Calculated properties

compound & space group & functional & electronic density of states at the Fermi level N(EF) [per eV per atom] \\
\hline
MgY3O & #221 & r²SCAN & 0.45 \\
Al2IrBa & #63 & r²SCAN & 0.40 \\
UAu2Rb2Te4 & #12 & r2SCAN+rVV10 & 0.27 \\
Au12Pt5Ba2 & #166 & r²SCAN & 0.42 \\
GaNi6Sc2 & #12 & r²SCAN & 0.62 \\
ScNi2RhB & P4/mmm & r²SCAN & 0.65 \\
Ni2B & #70 & r²SCAN & 0.62 \\
Sn2Al3CuY3 & #189 & r²SCAN & 0.37 \\